Simulation summary

At the rev-vdW-DF2 level, the strontium titanium bromide SrTiBr6 [#166] shows a lowest optical phonon frequency at Γ (imaginary shown as negative) of -32.55 cm-1.

According to r2SCAN, Zr3NbAl8 intermetallic [#160] has a resistivity–mean free path product along the worst axis of 22.0 ×10⁻¹⁶ Ω m².

According to r2SCAN, the lanthanum indium silicide La2In3Si [#25] has a number of 5d electrons per lanthanum atom in filled states of 2.1, a normalized first moment of the occupied La 5d projected density of states about E_F of -1.80 eV, a number of 4f electrons per lanthanum atom in filled states of 0.1, a normalized first moment of the occupied La 4f projected density of states about E_F of -1.52 eV, a number of 5s electrons per indium atom in filled states of 1.0 and a normalized first moment of the occupied In 5s projected density of states about E_F of -6.41 eV.

At the r2SCAN+rVV10 level, the iron scandium tantalum sulfide FeSc2TaS6 [#36] shows a mass per unit volume of 4.43 g/cc, a decomposition energy ΔE_d (compound minus competing phases) of 70 meV/atom and a cohesive energy of 5.54 eV/atom.